Al3PS3 (Cm) by r²SCAN+rVV10 → total magnetic moment per formula unit 0.00 μB
Pd2Mg21Ca11Li2O36 (Cm) by PBE0 (remark: the magnetic order is undecided) → total magnetic moment per formula unit 0.00 μB
Fe5Si3 (R-3m) by DFT (r2SCAN) → total magnetic moment per formula unit 0.00 μB
SnAl2Te4 (I4) by r²SCAN+rVV10 → total magnetic moment per formula unit 0.00 μB
Li2Sb (Pmmn) by DFT (PBEsol) → total magnetic moment per formula unit 0.00 μB
VSn2S3Se3 (Cm) by DFT (LDA) → total magnetic moment per formula unit 0.29 μB
ReAl31O48 (R3) by DFT (r2SCAN) (remark: the magnetic order is undecided) → total magnetic moment per formula unit 2.00 μB
AgLa2KTe4 (P2_1/c) by DFT (r2SCAN) → total magnetic moment per formula unit 0.00 μB
K4BeP2 (Fdd2) by DFT (r2SCAN) → total magnetic moment per formula unit 0.00 μB
WLi2S4 (P-42c) by DFT (r2SCAN) → total magnetic moment per formula unit 0.00 μB
Na2InSb (Fm-3m) by r²SCAN+rVV10 → total magnetic moment per formula unit 0.00 μB
LiNa3O2 (P-1) by LAK → total magnetic moment per formula unit 0.00 μB
NbOsIrZn (F-43m) by DFT (r2SCAN) → total magnetic moment per formula unit 0.00 μB
Mg6SbPN2 (P4/mmm) by DFT (r2SCAN) → total magnetic moment per formula unit 0.00 μB
KNiCl3 (P63/mmc) by DFT (PBE) → total magnetic moment per formula unit 0.00 μB
Co6PtFe (P4/mmm) by DFT (PBEsol) (remark: another spin order may be lower) → total magnetic moment per formula unit 12.83 μB